CaAuGaAl2 in I4mm by r2SCAN -> interband ε2 (0.5 eV) 23, interband ε2 (0.75 eV) 14, interband ε2 (1 eV) 11, interband ε2 (1.25 eV) 16, interband ε2 (1.5 eV) 18, interband ε2 (2 eV) 27
TaY2N3O in Immm, No. 71 by HSE06 -> mean electron mass 0.26 electron masses
stannite CdCu2SiTe4 in I-42m, No. 121, (101) surface, half a layer of Cd termination above Te, from the bulk band edges by HSE06 -> surface ionization energy 5.19 eV
SrLaFeRuO6 in Pc by r2SCAN+U and HSE06 -> strongest infrared line 560 cm-1, strongest infrared line's intensity 1515 km/mol, total infrared intensity 13297 km/mol, highest polar longitudinal frequency 741 cm-1
MgHgCd2S4 in I-42m by derived from AMSET without the carriers' screening of phonons (r2SCAN's bands fitted to HSE06's, with spin-orbit coupling), and from the phonons' Boltzmann equation (r2SCAN+rVV10) -> peak figure of merit with electrons at 600 K for the lattice scaled from 300 K 0.169
a-Te63Sb23As7Ge7 by r2SCAN+rVV10 (remark: a learned potential made the glass; this method failed its lab check; its conductivities tend to be low) -> Allen-Feldman thermal conductivity (100 K) 0.141 W/(m K), Allen-Feldman thermal conductivity (150 K) 0.147 W/(m K), Allen-Feldman thermal conductivity (200 K) 0.149 W/(m K), Allen-Feldman thermal conductivity (250 K) 0.150 W/(m K), Allen-Feldman thermal conductivity (400 K) 0.151 W/(m K), Allen-Feldman thermal conductivity (500 K) 0.151 W/(m K)
Sc2VCo3 in P63/mmc by r2SCAN -> field gradient Vzz (Sc) 1.39 ×10²¹ V/m², field gradient's asymmetry (Sc) 0.00, quadrupole coupling size (Sc) 7.37 MHz, highest NQR line (Sc) 1.58 MHz, field gradient Vzz (V) -3.54 ×10²¹ V/m², field gradient's asymmetry (V) 0.00
Mn2B3 in P63/mmc by HISS -> shear modulus (Hill average) 243.8 GPa, Young's modulus (Hill average) 591.6 GPa, elastic constant C11 570.2 GPa, elastic constant C12 222.9 GPa, elastic constant C13 178.2 GPa, elastic constant C33 821.4 GPa